First-principles data

At the hybrid DFT (HSE06) level, an Y–La defect pair (YZr–LaHf) in ordered Hf0.5Zr0.5O2 (space group Pc, no. 7) (chemically ordered alloy) shows a net spin magnetic moment m_s at defect charge 0 of 0 Bohr magnetons and a net spin magnetic moment m_s at defect charge -2 of 0 Bohr magnetons.
At the r2SCAN+rVV10 level, CdPb3Zn2O6 (space group Cmm2, no. 35) (cell parameters taken from CdSn3Zn2O6) shows a mean nearest-neighbour (NN) spacing of 2.066 Å and an average Pb-site bond length (4 nearest neighbors) of 2.289 Å.
According to DFT (PBEsol), TaAlCu4 (space group F-43m, no. 216) has a lowest zone-center optical phonon frequency (negative if imaginary) of 66.03 cm^-1.
According to DFT (r2SCAN), Sr2Pd6SnAs (space group R-3m) has an interband ε_2 at 0.5 eV of 50, an interband ε_2 at 0.75 eV of 37, an interband ε_2 at 1 eV of 23, an interband ε_2 at 1.25 eV of 14, an interband ε_2 at 1.5 eV of 15 and an interband ε_2 at 2 eV of 16.
At the DFT (r2SCAN) level, Li4Zn(NH2)6 (space group C2221) (remark: without LO-TO splitting) shows an ω_max(Γ) of 3509 cm^-1.
According to r2SCAN+U, K2CuPu3O12 (space group P-1, no. 2) has an energy above the convex hull of 108 meV per atom and a crystallographic density D_x of 6.48 g/cc.
At the r2SCAN+rVV10 level, Na3NpPu2Se6 (space group C2/m, no. 12) shows a Np magnetic moment of 3.71 Bohr magnetons and a Pu magnetic moment of 4.84 Bohr magnetons.
At the r2SCAN+rVV10 level, RbHgPuTe3 (space group P21/m) shows a calculated direct band gap of 0.51 eV.